Calculated properties

(C4H6O4)(HCl)2 (space group P-1) by r2SCAN+D4 → density 1.57 g/cm³, energy above competing phases 120 meV/atom
Cl₆SeTl₂ (space group Fm3̄m) by r2SCAN+rVV10 → density 4.97 g/cm³, energy above competing phases -36 meV/atom, cohesive energy 2.58 eV/atom
Ti2WRu3 (space group P4/mmm) by DFT-PBEsol → density 11.32 g/cm³, mean distance to the nearest neighbour 2.622 Å, lattice constant a 2.990 Å, lattice constant c 9.560 Å, mean distance from the W site to its 14 nearest neighbours 2.877 Å
AgBiCu₂I₆ (space group C2) by r2SCAN+rVV10 → density 6.00 g/cm³, energy above competing phases 36 meV/atom, cohesive energy 2.57 eV/atom
CuRhO2 (space group R-3m) by DFT-PBEsol → density 8.266 g/cm³, mean distance to the nearest neighbour 2.122 Å, lattice constant a 3.103 Å, lattice constant c 14.34 Å, mean distance from the Cu site to its 6 nearest neighbours 2.225 Å [lab value: a = 3.075, c = 17.165 Å (CsCl2I type)]
AuLuSe₂ (space group Pnma) by r2SCAN+rVV10 → density 8.80 g/cm³, energy above competing phases 84 meV/atom, cohesive energy 4.70 eV/atom
Ba₂CdO₆Te (space group Fm3̄m) by r2SCAN+rVV10 → density 7.00 g/cm³, energy above competing phases -90 meV/atom, cohesive energy 4.79 eV/atom
C54 TiGe2 (space group Fddd) by r2SCAN+rVV10 → density 6.82 g/cm³, cohesive energy 4.78 eV/atom, states at Fermi level 0.326 per eV per atom [lab value: density 6.69 g/cm³ (TiSi2 type, X-ray)]
F₅LuTl₂ (space group Cmcm) by DFT-r2SCAN → density 7.78 g/cm³, energy above competing phases 22 meV/atom, cohesive energy 4.74 eV/atom
LuAgCdSe3 (space group Imm2) by DFT-PBEsol → density 7.82 g/cm³
CuCrO4 (space group Cmcm) by r2SCAN+U → density 4.28 g/cm³
Cu₂NiZn₃ (space group P4/mmm) by DFT-r2SCAN → density 8.70 g/cm³, energy above competing phases 9 meV/atom, cohesive energy 2.96 eV/atom, states at Fermi level 0.35 per eV per atom